## NiFeSi2 (Fm-3m)
DFT (r2SCAN) results
cell volume (Z = 4): 173.8 Å³

## Al3In5N4As4 (R3m)
PET-OMAD-S (machine-learned potential) results
cell volume (hexagonal axes): 925.0 Å³
number of atoms in the cell: 48
volume per atom: 19.27 Å³

## perovskite CrTbO3
r2SCAN+U results
cell volume: 220.2 Å³
number of atoms in the cell: 20

## NbZrO4F (P2221)
HSEsol results
unit-cell volume: 181.3 Å³
number of formula units Z: 2
volume per atom: 12.95 Å³

## Al3Lu5O12 (Ia-3d)
hybrid DFT (HSE06) results
unit cell volume: 1920 Å³
number of formula units Z: 8

## Ga2AlIn2As4Sb (Cm)
DFT-PBEsol results
volume of the conventional unit cell (20 atoms): 520.6 Å³
volume per atom: 26.03 Å³

## SiGe (P-3m1)
DFT (r2SCAN) results
unit cell volume: 170.3 Å³
number of atoms in the cell: 8

## CdCsIBr2 (P21/m)
r2SCAN+rVV10 results
conventional cell volume: 386.0 Å³
number of atoms in the cell: 10

## GaNiHf (I4mm)
hybrid DFT (HSE06) results
unit cell volume: 91.96 Å³
number of formula units Z: 2

## Zn2Hg2BeSe5 (I-4m2)
DFT (r2SCAN) results
unit-cell volume: 479.6 Å³
number of formula units Z: 2

## Be5Te4S (Cc)
r2SCAN+rVV10 results
conventional cell volume: 823.6 Å³
number of atoms in the cell: 40

## Fe2Ca2LiN3 (C2/c)
DFT (r2SCAN) results
volume of the unit cell: 435.5 Å³
number of atoms in the cell: 32